Simulation summary

ordered K0.5Na0.5NbO3 in #6, -1.5% biaxial strain parallel to (001) by r²SCAN -> strain along the (001) plane normal 2.246 %
Ca4Pt2FeNiN2 in #139, -1.6% biaxial strain parallel to (001) by r²SCAN -> strain along the (001) plane normal 1.077 %
Ba2TiSnS6 in #99, -1.6% biaxial strain parallel to (001) by r²SCAN -> strain along the (001) plane normal 3.107 %